DFT-r2SCAN predicts that GaMgY (P-62m) has a localised surface plasmon Q factor (−ε1/ε2) for 800 nm light of 0.00, a reflectance (800 nm) of 59 %, a luminous transmittance in daylight (10 nm film) of 18 % and a difference in %R between polarizations (λ = 800 nm) of 10 points. DFT-r2SCAN predicts that ReSi (P213) has a localised surface plasmon Q factor (−ε1/ε2) for 800 nm light of 0.00, a reflectance (800 nm) of 41 % and a luminous transmittance in daylight (10 nm film) of 27 %.